Computed values

AM05 predicts that AuBa2Sb in P4/mmm, #123 has a unit cell volume (Z = 1) of 136.8 Å³.
MACE-MPA-0 (machine-learned potential) gives Ru3LaSi2 in P6/mmm, #191 a unit cell volume (Z = 1) of 101.8 Å³.
r²SCAN predicts that ordered Ba0.5Sr0.5CoO3 in P-6m2, #187 has a unit cell volume of 124.2 Å³ and a number of atoms in the cell of 10.
HSEsol gives Y10CdAg in I4/mmm a unit cell volume of 717.3 Å³ and a number of formula units Z of 2.
GGA-PBEsol predicts that Ga6As2SbP3 in Cm has a unit cell volume (24 atoms) of 533.0 Å³.
r²SCAN predicts that CuRb2F5 in P4/mmm, #123 has a unit cell volume of 146.4 Å³, a number of formula units Z of 1 and a volume per atom of 18.30 Å³.
r²SCAN gives antiperovskite AlLa3C a unit cell volume of 142.2 Å³ and a number of atoms in the cell of 5.
rev-vdW-DF2 predicts that WSe2 in R-3m, #166 has a unit cell volume (hexagonal axes, Z = 6) of 363.8 Å³ and a volume per atom of 20.21 Å³.
GGA-PBE gives CdHgSeTe in P3m1 a unit cell volume of 133.5 Å³ and a number of formula units Z of 1.
r²SCAN gives AlZrPt2 in P63/mmc, #194 a unit cell volume of 137.3 Å³ and a number of atoms in the cell of 8.
SevenNet-0 (machine-learned potential) predicts that Mn2Fe4GeGa in Amm2, #38 has a unit cell volume (Z = 2) of 191.8 Å³.
MACE-MPA-0 (machine-learned potential) predicts that CuTlO in Pmmm, #47 has a unit cell volume of 61.45 Å³ and a number of atoms in the cell of 3.